First-principles data

With r²SCAN, we obtain for La2MgIr3Ge4 (P-4m2) an Im ε_inter at ħω = 3 eV of 9.4 and an Im ε_inter at ħω = 5 eV of 9.0.